Task: estimate the DFT-r2SCAN result for Zn4Ag2Cu (C2/m).
Answer: permittivity at 633 nm (ε1) -26 and permittivity at 633 nm (ε2) 19

Q: What does DFT-r2SCAN give for Bi2IrMg6 (P-62m)?
A: The permittivity at 633 nm (ε1) is 4.2 and the permittivity at 633 nm (ε2) is 19.

Task: estimate the DFT-r2SCAN result for AgCuLa (C2/m).
Answer: permittivity at 633 nm (ε1) -5.6 and permittivity at 633 nm (ε2) 12

Q: What does DFT-r2SCAN give for Al2InAg4 (P3m1)?
A: The permittivity at 633 nm (ε1) is -20 and the permittivity at 633 nm (ε2) is 26.

Q: What does r2SCAN+rVV10 give for Eu2PI (R-3m)?
A: The permittivity at 633 nm (ε1) is 6.5 and the permittivity at 633 nm (ε2) is 2.4.

Task: estimate the DFT-r2SCAN result for Y2PdCu (P21/m).
Answer: permittivity at 633 nm (ε1) -5.5 and permittivity at 633 nm (ε2) 12

Task: estimate the DFT-r2SCAN result for Tb2Ni2Zn (Immm).
Answer: permittivity at 633 nm (ε1) 0.04 and permittivity at 633 nm (ε2) 21

Task: estimate the DFT-r2SCAN result for Zn4Pd3Mg2 (C2/m).
Answer: permittivity at 633 nm (ε1) -10 and permittivity at 633 nm (ε2) 12

Task: estimate the DFT-r2SCAN result for Cu2Pd5Ti5 (C2/m).
Answer: permittivity at 633 nm (ε1) 2.8 and permittivity at 633 nm (ε2) 21

Task: estimate the DFT-r2SCAN result for MgLaSi (P4/nmm).
Answer: permittivity at 633 nm (ε1) 15 and permittivity at 633 nm (ε2) 27

Q: What does r2SCAN+U give for IrRh2CoO8 (P2/m)?
A: The permittivity at 633 nm (ε1) is 5.0 and the permittivity at 633 nm (ε2) is 4.4.

Q: What does DFT-r2SCAN give for NiMnGe (P-62m)?
A: The permittivity at 633 nm (ε1) is 2.8 and the permittivity at 633 nm (ε2) is 18.

Q: What does DFT-r2SCAN give for Nb2VPt (P42/mmc)?
A: The permittivity at 633 nm (ε1) is -4.8 and the permittivity at 633 nm (ε2) is 34.

Task: estimate the DFT-r2SCAN result for Zr2AlC MAX phase (P63/mmc).
Answer: permittivity at 633 nm (ε1) 2.4 and permittivity at 633 nm (ε2) 14

Q: What does DFT-r2SCAN give for Au3Sr2Ge (Pmm2)?
A: The permittivity at 633 nm (ε1) is -2.6 and the permittivity at 633 nm (ε2) is 12.

Task: estimate the DFT-r2SCAN result for PtNiTi2 (Pmmn).
Answer: permittivity at 633 nm (ε1) 3.3 and permittivity at 633 nm (ε2) 23

Q: What does DFT-r2SCAN give for AlInSr2 (Amm2)?
A: The permittivity at 633 nm (ε1) is -2.7 and the permittivity at 633 nm (ε2) is 12.

Task: estimate the DFT-r2SCAN result for YScTeSe (R3m).
Answer: permittivity at 633 nm (ε1) -3.4 and permittivity at 633 nm (ε2) 7.6

Q: What does DFT-r2SCAN give for Zn6Mg6Y (Immm)?
A: The permittivity at 633 nm (ε1) is -25 and the permittivity at 633 nm (ε2) is 32.

Q: What does DFT-r2SCAN give for Sc6O5N (C2/m)?
A: The permittivity at 633 nm (ε1) is -11 and the permittivity at 633 nm (ε2) is 2.4.

Task: estimate the DFT-r2SCAN result for ZrTa3B4 (Pmm2).
Answer: permittivity at 633 nm (ε1) 1.3 and permittivity at 633 nm (ε2) 20

Task: estimate the DFT-r2SCAN result for Ca2PdAu3Ga4 (P-4m2).
Answer: permittivity at 633 nm (ε1) -15 and permittivity at 633 nm (ε2) 15

Task: estimate the DFT-r2SCAN result for IrRuCaGe2 (I-4m2).
Answer: permittivity at 633 nm (ε1) 3.8 and permittivity at 633 nm (ε2) 18

Q: What does r2SCAN+rVV10 give for Sn4Te2SeS (P2/m)?
A: The permittivity at 633 nm (ε1) is -2.2 and the permittivity at 633 nm (ε2) is 58.

Q: What does DFT-r2SCAN give for Cu4ZrHf2Ge4 (Immm)?
A: The permittivity at 633 nm (ε1) is 12 and the permittivity at 633 nm (ε2) is 18.

Task: estimate the DFT-r2SCAN result for AgSc3C (I4/mcm).
Answer: permittivity at 633 nm (ε1) 12 and permittivity at 633 nm (ε2) 13

Q: What does DFT-r2SCAN give for GaTi2ZrC (P4/mmm)?
A: The permittivity at 633 nm (ε1) is 17 and the permittivity at 633 nm (ε2) is 17.

Q: What does DFT-r2SCAN give for HoB4 (P4/mbm)?
A: The permittivity at 633 nm (ε1) is 0.67 and the permittivity at 633 nm (ε2) is 7.5.

Q: What does DFT-r2SCAN give for Zn3Pd2Sr (P6/mmm)?
A: The permittivity at 633 nm (ε1) is -13 and the permittivity at 633 nm (ε2) is 10.

Q: What does DFT-r2SCAN give for GaTa4C3 (P63/mmc)?
A: The permittivity at 633 nm (ε1) is 12 and the permittivity at 633 nm (ε2) is 31.

Q: What does DFT-r2SCAN give for ZrHf2Sb (Cmcm)?
A: The permittivity at 633 nm (ε1) is -1.0 and the permittivity at 633 nm (ε2) is 17.

Task: estimate the r2SCAN+rVV10 result for MgYLa2N (P4/mmm).
Answer: permittivity at 633 nm (ε1) -1.9 and permittivity at 633 nm (ε2) 18